At the DFT (r2SCAN) level, Ca2Na2NCl3 (R-3m, no. 166) shows a total magnetic moment per formula unit of 0.00 μB.

According to r2SCAN+rVV10, TaSi2 (Cmcm, no. 63) has a magnetic moment of 0.00 μB/formula unit.

At the r2SCAN+U level, Mn15O20Br6 (Fm-3m, no. 225) shows a total magnetic moment of 0.00 μB/formula unit.

At the DFT (r2SCAN) level, AlLiS2 (Pna2_1, no. 33) shows a magnetic moment of 0.00 μB/formula unit.